compound & space group & method & result \\
\hline
6H-zinc monosulfide & - & MACE-MPA-0 (machine-learned potential) & unit cell volume (Z = 6) 242.7 Å³ \\
Pd$_5$CoI$_2$ & I4/mmm & rVV10 & unit cell volume (Z = 2) 332.7 Å³ \\
AlGa$_2$BP$_4$ & Pm & PBEsol & unit cell volume (Z = 1) 142.6 Å³ \\
CuIn2PSe2 & I-4m2 & r²SCAN+rVV10 & unit cell volume 295.8 Å³; number of formula units Z 2 \\